Computed values

Task: estimate the HSE result for Cs2VCl5F in I4mm, no. 107.
Answer: max. abs. magnetic moment per V atom (within atomic spheres) 0.76 μ_B

Task: estimate the r2SCAN+U+rVV10 result for the (101) surface of Cs3CoCl5 in I4/mcm (ending in half a plane of Cl over Cl and Cs).
Answer: occupied surface-state energy referenced to the valence band top 0.83 eV, lowest empty surface level below the bottom of the conduction band 0.13 eV and isotropic part of the surface stress tensor (positive for tension) 0.1 N/m